Crystal; Space group; Theory; Result
Cu3CdO4; R3m; DFT (PBEsol); "conventional cell volume (hexagonal axes) 290.4 Å³; number of formula units Z 3"
ThCo2NaN2; P-4m2; DFT (r2SCAN); "unit cell volume (Z = 1) 92.52 Å³; volume per atom 15.42 Å³"
MoWTaTi; Cmm2; hybrid DFT (HSE06); unit-cell volume (Z = 2) 129.9 Å³
Sb2AlP2As; P3m1; PET-MAD-S 1.6 (machine-learned potential); unit-cell volume (6 atoms) 182.4 Å³
Co3IrY2; R-3m; DFT (r2SCAN); "unit cell volume (hexagonal axes) 292.4 Å³; number of formula units Z 3"
CsLiCd2Bi2; P-3m1; DFT (r2SCAN); "cell volume V (6 atoms) 198.4 Å³; volume per atom 33.07 Å³"
Ca2AuIn; Fm-3m; DFT (PBE); unit cell volume (16 atoms) 421.9 Å³
ZrTa2N; P4/nmm; r²SCAN+D3(BJ)-ATM; unit-cell volume (8 atoms) 122.3 Å³